Simulation summary

CaAg6In6 in Immm | r²SCAN | mean Bader charge on calcium atoms: 1.38 e | mean Bader charge on silver atoms: -0.32 e | mean Bader charge on indium atoms: 0.09 e
tetragonal LaRhGeSi2 in I4mm, tetragonal | r²SCAN | mean Bader charge on lanthanum atoms: 1.55 e | mean Bader charge on rhodium atoms: -1.37 e | mean Bader charge on germanium atoms: -0.56 e | mean Bader charge on silicon atoms: 0.19 e
CaCu3Rh4O12 in Im-3 | r²SCAN | mean Bader charge on calcium atoms: 1.63 e | mean Bader charge on copper atoms: 1.28 e | mean Bader charge on rhodium atoms: 1.56 e | mean Bader charge on oxygen atoms: -0.98 e
hexagonal Ti4SnBiN2 in P-6m2, hexagonal | r²SCAN | mean Bader charge on titanium atoms: 1.41 e | mean Bader charge on tin atoms: -0.90 e | mean Bader charge on bismuth atoms: -0.83 e | mean Bader charge on nitrogen atoms: -1.96 e
Sr3SiO in Pnma | r2SCAN+rVV10 | mean Bader charge on strontium atoms: 1.34 e | mean Bader charge on silicon atoms: -2.47 e | mean Bader charge on oxygen atoms: -1.55 e
TaP in P-6m2 | r²SCAN | mean Bader charge on tantalum atoms: 1.33 e | mean Bader charge on phosphorus atoms: -1.33 e
Mn2GeTe4 in Pnma | r2SCAN+rVV10 | mean Bader charge on manganese atoms: 1.00 e | mean Bader charge on germanium atoms: 0.45 e | mean Bader charge on tellurium atoms: -0.61 e
FeTa4Te4 in Pbam | r2SCAN+rVV10 | mean Bader charge on iron atoms: -1.02 e | mean Bader charge on tantalum atoms: 1.01 e | mean Bader charge on tellurium atoms: -0.75 e
cubic BaMgB12 in Fm-3m, cubic | r²SCAN | mean Bader charge on barium atoms: 1.43 e | mean Bader charge on magnesium atoms: 1.77 e | mean Bader charge on boron atoms: -0.27 e
orthorhombic Cu2NiTeO6 in I212121, orthorhombic | r2SCAN+U | mean Bader charge on copper atoms: 1.27 e | mean Bader charge on nickel atoms: 1.37 e | mean Bader charge on tellurium atoms: 3.39 e | mean Bader charge on oxygen atoms: -1.22 e
tetragonal LaPdGaGe2 in I-4m2, tetragonal | r²SCAN | mean Bader charge on lanthanum atoms: 1.53 e | mean Bader charge on palladium atoms: -0.69 e | mean Bader charge on gallium atoms: 0.09 e | mean Bader charge on germanium atoms: -0.46 e
monoclinic CsLiHfSe3 in P21/m, monoclinic | r2SCAN+rVV10 | mean Bader charge on cesium atoms: 0.80 e | mean Bader charge on lithium atoms: 0.86 e | mean Bader charge on hafnium atoms: 2.12 e | mean Bader charge on selenium atoms: -1.26 e
monoclinic La8RuIrPd2 in P2/m, monoclinic | r²SCAN | mean Bader charge on lanthanum atoms: 1.07 e | mean Bader charge on ruthenium atoms: -2.16 e | mean Bader charge on iridium atoms: -2.36 e | mean Bader charge on palladium atoms: -2.01 e
Ti6TaNb2 in Ibam | r²SCAN | mean Bader charge on titanium atoms: 0.67 e | mean Bader charge on tantalum atoms: -2.33 e | mean Bader charge on niobium atoms: -0.85 e
rhombohedral Y4Ag2GaAl in R-3m, rhombohedral | r²SCAN | mean Bader charge on yttrium atoms: 1.55 e | mean Bader charge on silver atoms: -1.41 e | mean Bader charge on gallium atoms: -1.88 e | mean Bader charge on aluminum atoms: -1.49 e
CuAu-ordered GaAlAs2 | r²SCAN | mean Bader charge on gallium atoms: 0.78 e | mean Bader charge on aluminum atoms: 2.08 e | mean Bader charge on arsenic atoms: -1.43 e
orthorhombic TaNiTe2 in Pmna, orthorhombic | r2SCAN+rVV10 | mean Bader charge on nickel atoms: -0.31 e | mean Bader charge on tantalum atoms: 1.21 e | mean Bader charge on tellurium atoms: -0.45 e
orthorhombic CsCuBeS2 in Cmme, orthorhombic | r²SCAN | mean Bader charge on cesium atoms: 0.81 e | mean Bader charge on copper atoms: 0.36 e | mean Bader charge on beryllium atoms: 1.68 e | mean Bader charge on sulfur atoms: -1.42 e
Cs4RbAt5 in Immm | r2SCAN+rVV10 | mean Bader charge on cesium atoms: 0.79 e | mean Bader charge on rubidium atoms: 0.82 e | mean Bader charge on astatine atoms: -0.80 e
orthorhombic Y2Co3Si5 in Ibam, orthorhombic | r²SCAN | mean Bader charge on yttrium atoms: 1.69 e | mean Bader charge on cobalt atoms: -0.79 e | mean Bader charge on silicon atoms: -0.20 e
LaNi3PdB in P6/mmm | r²SCAN | mean Bader charge on lanthanum atoms: 1.47 e | mean Bader charge on nickel atoms: -0.18 e | mean Bader charge on palladium atoms: -0.59 e | mean Bader charge on boron atoms: -0.34 e
Ho3ReO7 in C2221 | r²SCAN | mean Bader charge on holmium atoms: 2.21 e | mean Bader charge on rhenium atoms: 2.59 e | mean Bader charge on oxygen atoms: -1.32 e
orthorhombic La2GeP in Cmcm, orthorhombic | r2SCAN+rVV10 | mean Bader charge on lanthanum atoms: 1.50 e | mean Bader charge on germanium atoms: -1.19 e | mean Bader charge on phosphorus atoms: -1.82 e
orthorhombic Rb2LiVSe4 in Fddd, orthorhombic | r2SCAN+rVV10 | mean Bader charge on rubidium atoms: 0.82 e | mean Bader charge on lithium atoms: 0.87 e | mean Bader charge on vanadium atoms: 1.43 e | mean Bader charge on selenium atoms: -0.98 e